1. lutetium oxyfluoride (LuOF) [Fddd, No. 70]: DFT (r2SCAN) conventional cell volume 601.4 Å³, number of formula units Z 16
2. KBa3TaO6 [R-3c, No. 167]: DFT (r2SCAN) conventional cell volume (hexagonal axes) 1148 Å³, number of formula units Z 6
3. Sc4GeSe3 [P2/c, No. 13]: SevenNet-0 (machine-learned potential) conventional cell volume (16 atoms) 335.5 Å³, volume per atom 20.97 Å³
4. lutetium phosphate (LuPO4) [P4/nbm, No. 125]: MACE-MPA-0+D3(BJ) (machine-learned potential) conventional cell volume 124.6 Å³, number of atoms in the cell 12
5. Zr2FeSb [P21/m, No. 11]: DFT (r2SCAN) conventional cell volume 162.8 Å³, number of formula units Z 2
6. Ca2NdRuO6 [Fm-3m, No. 225]: SOGGA11 (remark: doubtful) conventional cell volume (40 atoms) 549.4 Å³, volume per atom 13.73 Å³
7. CrNiIrPt [Pmmm, No. 47]: r²SCAN+rVV10 conventional cell volume 52.46 Å³, number of atoms in the cell 4
8. Y2AgO2 [I4/mmm, No. 139]: DFT (PBEsol) conventional cell volume 177.0 Å³, number of formula units Z 2